DFT results

PET-MAD-S 1.6 (machine-learned potential) run on SnHf3O8 (P3m1, No. 156) finished: volume of the unit cell (12 atoms) = 355.2 Å³, volume per atom = 29.60 Å³
MACE-MPA-0 (machine-learned potential) run on AgFeF4 (Cmmm) finished: volume of the unit cell = 184.5 Å³, number of formula units Z = 2
SevenNet-l3i5 (machine-learned potential) run on Au4In4TeSe7 (Pm, No. 6) finished: volume of the unit cell (16 atoms) = 510.6 Å³
LDA run on RuCoNiSi6 (P3m1) finished: volume of the unit cell = 118.0 Å³, number of atoms in the cell = 9, volume per atom = 13.11 Å³
HSE06+D3 run on TiS3 (P21/m, No. 11) finished: volume of the unit cell (Z = 2) = 147.6 Å³
HSE06 run on MgTa2O6 (I41/amd, No. 141) finished: volume of the unit cell (36 atoms) = 460.8 Å³
PET-OMAD-S (machine-learned potential) run on TaNbWMo (F-43m, No. 216) finished: volume of the unit cell = 263.0 Å³, number of atoms in the cell = 16
r²SCAN+D3(BJ) run on C26H12Br4FeO2S12 (C2/c, No. 15) finished: volume of the unit cell (228 atoms) = 3431 Å³
PET-OMAD-S (machine-learned potential) run on Sn2MgIn (Fm-3m, No. 225) finished: volume of the unit cell = 396.7 Å³, number of formula units Z = 4
r2SCAN run on karrooite (MgTi2O5) (Cmcm, No. 63) finished: volume of the unit cell (Z = 4) = 363.2 Å³
r2SCAN run on Cs2NaAlCl6 (Fm-3m, No. 225) finished: volume of the unit cell (Z = 4) = 1090 Å³, volume per atom = 27.25 Å³
r²SCAN+D3(BJ) run on CH3Br (Cmc21, No. 36) finished: volume of the unit cell = 258.9 Å³, number of atoms in the cell = 20